Computed values

PbBi2Se4 (R-3m, rhombohedral); r2SCAN+rVV10; formation energy -0.50 eV per atom
Cu2GeSTe2 (Imm2, orthorhombic); HSE06; formation energy -0.21 eV per atom
Ti4Pd (I4/mmm, tetragonal); vdW-DF2 (remark: doubtful: it includes the strain energy of another functional's geometry); formation energy -0.19 eV per atom
Ba2CuF6 (Cmce); r2SCAN; formation energy -3.43 eV per atom